Computed values

RhMgCaGe$_2$ (space group I-4m2, tetragonal) was studied in r²SCAN, where its states at the Fermi level per eV per atom of its element (Ca 3d) equals 0.46, its states at the Fermi level per eV per atom of its element (Rh 4d) equals 1.02, its states at the Fermi level per eV per atom of its element (Ge 4s) equals 0.045 and its states at the Fermi level per eV per atom of its element (Ge 4p) equals 0.58.

Al$_4$Ga$_5$Zn$_2$ (space group P-1, triclinic) was studied in r²SCAN, where its states at the Fermi level per eV per atom of its element (Zn 3d) equals 0.013, its states at the Fermi level per eV per atom of its element (Ga 4s) equals 0.13, its states at the Fermi level per eV per atom of its element (Ga 4p) equals 0.24 and its states at the Fermi level per eV per atom of its element (Al 3p) equals 0.23.

Within r²SCAN, PtMgLa (space group P2$_1$/m, monoclinic) is found to have a states at the Fermi level per eV per atom of its element (La 5d) of 1.08, a states at the Fermi level per eV per atom of its element (La 4f) of 0.13 and a states at the Fermi level per eV per atom of its element (Pt 5d) of 0.14.

Within r²SCAN, Zn$_4$Ti$_3$Sc (space group P4/mmm, tetragonal) is found to have a states at the Fermi level per eV per atom of its element (Sc 3d) of 0.43, a states at the Fermi level per eV per atom of its element (Ti 3d) of 0.55 and a states at the Fermi level per eV per atom of its element (Zn 3d) of 0.008.

Pt$_3$Pd$_2$V$_3$ (space group Immm, orthorhombic) was studied in r²SCAN, where its states at the Fermi level per eV per atom of its element (V 3d) equals 1.41, its states at the Fermi level per eV per atom of its element (Pd 4d) equals 0.43 and its states at the Fermi level per eV per atom of its element (Pt 5d) equals 0.47.

Within r²SCAN, HfNbNiGe2 (space group C2/m) is found to have a states at the Fermi level per eV per atom of its element (Hf 5d) of 0.64, a states at the Fermi level per eV per atom of its element (Nb 4d) of 0.87, a states at the Fermi level per eV per atom of its element (Ni 3d) of 0.44, a states at the Fermi level per eV per atom of its element (Ge 4s) of 0.008 and a states at the Fermi level per eV per atom of its element (Ge 4p) of 0.11.

Pt$_{14}$IrRh (space group Amm2, orthorhombic) was studied in r²SCAN, where its states at the Fermi level per eV per atom of its element (Rh 4d) equals 1.87, its states at the Fermi level per eV per atom of its element (Ir 5d) equals 1.92 and its states at the Fermi level per eV per atom of its element (Pt 5d) equals 1.46.

PdBa$_8$O$_2$ (space group C2/m, monoclinic) was studied in r2SCAN+rVV10, where its states at the Fermi level per eV per atom of its element (Ba 5d) equals 0.62, its states at the Fermi level per eV per atom of its element (Pd 4d) equals 0.050 and its states at the Fermi level per eV per atom of its element (O 2p) equals 0.064.

Within r²SCAN, Ru$_2$MgAs$_2$ (space group I4/mmm, tetragonal) is found to have a states at the Fermi level per eV per atom of its element (Ru 4d) of 0.40, a states at the Fermi level per eV per atom of its element (As 4s) of 0.040 and a states at the Fermi level per eV per atom of its element (As 4p) of 0.15.

Sn$_2$RuLa$_6$ (space group P-62m, hexagonal) was studied in r²SCAN, where its states at the Fermi level per eV per atom of its element (La 5d) equals 1.15, its states at the Fermi level per eV per atom of its element (La 4f) equals 0.12, its states at the Fermi level per eV per atom of its element (Ru 4d) equals 0.73, its states at the Fermi level per eV per atom of its element (Sn 5s) equals 0.024 and its states at the Fermi level per eV per atom of its element (Sn 5p) equals 0.22.

Within r²SCAN, PtRh$_9$Cr$_2$ (space group P-1, triclinic) is found to have a states at the Fermi level per eV per atom of its element (Cr 3d) of 0.86, a states at the Fermi level per eV per atom of its element (Rh 4d) of 1.01 and a states at the Fermi level per eV per atom of its element (Pt 5d) of 0.68.

La2AgAl (space group Pmm2) was studied in r²SCAN, where its states at the Fermi level per eV per atom of its element (La 5d) equals 0.98, its states at the Fermi level per eV per atom of its element (La 4f) equals 0.13, its states at the Fermi level per eV per atom of its element (Ag 4d) equals 0.087 and its states at the Fermi level per eV per atom of its element (Al 3p) equals 0.52.

Within r²SCAN, Pd9Cu2Te (space group P4/mmm) is found to have a states at the Fermi level per eV per atom of its element (Pd 4d) of 1.07, a states at the Fermi level per eV per atom of its element (Cu 3d) of 0.23, a states at the Fermi level per eV per atom of its element (Te 5s) of 0.053 and a states at the Fermi level per eV per atom of its element (Te 5p) of 0.64.

Within r²SCAN, UPa$_3$Ce$_4$N$_8$ (space group R-3m, rhombohedral) is found to have a states at the Fermi level per eV per atom of its element (N 2p) of 0.028.

MnNi2Pt6 (space group C2/m) was studied in r²SCAN, where its states at the Fermi level per eV per atom of its element (Mn 3d) equals 0.28, its states at the Fermi level per eV per atom of its element (Ni 3d) equals 0.84 and its states at the Fermi level per eV per atom of its element (Pt 5d) equals 0.57.

Within r²SCAN, In$_2$Au$_8$Cr (space group Immm, orthorhombic) is found to have a states at the Fermi level per eV per atom of its element (Cr 3d) of 0.55, a states at the Fermi level per eV per atom of its element (Au 5d) of 0.083, a states at the Fermi level per eV per atom of its element (In 5s) of 0.15 and a states at the Fermi level per eV per atom of its element (In 5p) of 0.38.

Within r²SCAN, La8Mg (space group I4/mmm) is found to have a states at the Fermi level per eV per atom of its element (La 5d) of 1.25 and a states at the Fermi level per eV per atom of its element (La 4f) of 0.13.

Within r²SCAN, Rh$_2$WV$_5$ (space group Amm2, orthorhombic) is found to have a states at the Fermi level per eV per atom of its element (V 3d) of 1.08, a states at the Fermi level per eV per atom of its element (W 5d) of 0.20 and a states at the Fermi level per eV per atom of its element (Rh 4d) of 0.63.

Within r2SCAN+rVV10, AuCeSb$_2$ (space group P4/nmm, tetragonal) is found to have a states at the Fermi level per eV per atom of its element (Ce 5d) of 0.23, a states at the Fermi level per eV per atom of its element (Ce 4f) of 1.01, a states at the Fermi level per eV per atom of its element (Au 5d) of 0.055, a states at the Fermi level per eV per atom of its element (Sb 5s) of 0.022 and a states at the Fermi level per eV per atom of its element (Sb 5p) of 0.24.

Pd$_2$NbTi (space group P4/mmm, tetragonal) was studied in r²SCAN, where its states at the Fermi level per eV per atom of its element (Ti 3d) equals 1.18, its states at the Fermi level per eV per atom of its element (Nb 4d) equals 1.25 and its states at the Fermi level per eV per atom of its element (Pd 4d) equals 0.31.

CuPdIrZr (space group Pmmm, orthorhombic) was studied in r²SCAN, where its states at the Fermi level per eV per atom of its element (Zr 4d) equals 0.33, its states at the Fermi level per eV per atom of its element (Ir 5d) equals 0.097, its states at the Fermi level per eV per atom of its element (Pd 4d) equals 0.045 and its states at the Fermi level per eV per atom of its element (Cu 3d) equals 0.086.

Within r²SCAN, BaMgIn2Al (space group I-4m2) is found to have a states at the Fermi level per eV per atom of its element (Ba 5d) of 0.46, a states at the Fermi level per eV per atom of its element (In 5s) of 0.022, a states at the Fermi level per eV per atom of its element (In 5p) of 0.38 and a states at the Fermi level per eV per atom of its element (Al 3p) of 0.18.

ScMn6Sn4Ge2 (space group P6/mmm) was studied in r²SCAN, where its states at the Fermi level per eV per atom of its element (Sc 3d) equals 1.07, its states at the Fermi level per eV per atom of its element (Mn 3d) equals 0.68, its states at the Fermi level per eV per atom of its element (Sn 5s) equals 0.037, its states at the Fermi level per eV per atom of its element (Sn 5p) equals 0.26, its states at the Fermi level per eV per atom of its element (Ge 4s) equals 0.026 and its states at the Fermi level per eV per atom of its element (Ge 4p) equals 0.17.

colusite CrCu$_{13}$Ge$_3$S$_{16}$ was studied in r²SCAN, where its states at the Fermi level per eV per atom of its element (Cu 3d) equals 0.34, its states at the Fermi level per eV per atom of its element (Cr 3d) equals 0.63, its states at the Fermi level per eV per atom of its element (Ge 4s) equals 0.004, its states at the Fermi level per eV per atom of its element (Ge 4p) equals 0.028 and its states at the Fermi level per eV per atom of its element (S 3p) equals 0.28.

Ga$_9$Fe$_4$Y$_{11}$ (space group Cmmm, orthorhombic) was studied in r²SCAN, where its states at the Fermi level per eV per atom of its element (Y 4d) equals 0.48, its states at the Fermi level per eV per atom of its element (Fe 3d) equals 0.63, its states at the Fermi level per eV per atom of its element (Ga 4s) equals 0.013 and its states at the Fermi level per eV per atom of its element (Ga 4p) equals 0.23.

Within r²SCAN, Al$_4$Zn$_2$Ba (space group Cmmm, orthorhombic) is found to have a states at the Fermi level per eV per atom of its element (Ba 5d) of 0.49, a states at the Fermi level per eV per atom of its element (Zn 3d) of 0.010 and a states at the Fermi level per eV per atom of its element (Al 3p) of 0.32.

BiAu$_8$Ca$_3$ (space group P3m1, trigonal) was studied in r²SCAN, where its states at the Fermi level per eV per atom of its element (Ca 3d) equals 0.24, its states at the Fermi level per eV per atom of its element (Au 5d) equals 0.069, its states at the Fermi level per eV per atom of its element (Bi 6s) equals 0.030 and its states at the Fermi level per eV per atom of its element (Bi 6p) equals 0.50.

Within r2SCAN+rVV10, HgAg$_3$Cl$_6$ (space group P2$_1$/c, monoclinic) is found to have a states at the Fermi level per eV per atom of its element (Ag 4d) of 0.75, a states at the Fermi level per eV per atom of its element (Hg 5d) of 0.051 and a states at the Fermi level per eV per atom of its element (Cl 3p) of 0.51.

Within r²SCAN, Ba2PdTaO6 (space group Fm-3m) is found to have a states at the Fermi level per eV per atom of its element (Ba 5d) of 0.002, a states at the Fermi level per eV per atom of its element (Pd 4d) of 0.53, a states at the Fermi level per eV per atom of its element (Ta 5d) of 0.044 and a states at the Fermi level per eV per atom of its element (O 2p) of 0.096.

PdSnSe2 (space group Pmn21) was studied in r²SCAN, where its states at the Fermi level per eV per atom of its element (Pd 4d) equals 0.21, its states at the Fermi level per eV per atom of its element (Sn 5s) equals 0.086, its states at the Fermi level per eV per atom of its element (Sn 5p) equals 0.070 and its states at the Fermi level per eV per atom of its element (Se 4p) equals 0.25.

Within r²SCAN, AuPtNb (space group Cmcm, orthorhombic) is found to have a states at the Fermi level per eV per atom of its element (Nb 4d) of 0.96, a states at the Fermi level per eV per atom of its element (Pt 5d) of 0.38 and a states at the Fermi level per eV per atom of its element (Au 5d) of 0.097.

Y6GeAs3S2 (space group C2/m) was studied in r²SCAN, where its states at the Fermi level per eV per atom of its element (Y 4d) equals 0.28, its states at the Fermi level per eV per atom of its element (Ge 4s) equals 0.001, its states at the Fermi level per eV per atom of its element (Ge 4p) equals 0.17, its states at the Fermi level per eV per atom of its element (As 4s) equals 0.001, its states at the Fermi level per eV per atom of its element (As 4p) equals 0.066 and its states at the Fermi level per eV per atom of its element (S 3p) equals 0.037.